DFT results

Calculations on CaLa2IrO6 (No. 14) with r2SCAN meta-GGA yield an effective valence band density of states (300 K) of 4.8e+20 cm^-3, a VB1–VB2 splitting in the spin channel of the VBM of 0.00 eV and a splitting between the highest spin-up and highest spin-down valence states of 0.17 eV.
With r²SCAN+U, we obtain for Na2Mn(AsO4)(CO3) (No. 11) an effective valence band density of states (300 K) of 4.6e+20 cm^-3, a VB1–VB2 splitting in the spin channel of the VBM of 0.00 eV and a splitting between the highest spin-up and highest spin-down valence states of 0.95 eV.
With r2SCAN meta-GGA, we obtain for Rb3AmV2O8 (No. 164) an effective valence band density of states (300 K) of 1.1e+21 cm^-3, a VB1–VB2 splitting in the spin channel of the VBM of 0.00 eV and a splitting between the highest spin-up and highest spin-down valence states of 2.20 eV.
With r²SCAN+U, we obtain for Co2PdRhO6 (R3) an effective valence band density of states (300 K) of 2.2e+20 cm^-3, a VB1–VB2 splitting in the spin channel of the VBM of 0.02 eV and a splitting between the highest spin-up and highest spin-down valence states of 0.18 eV.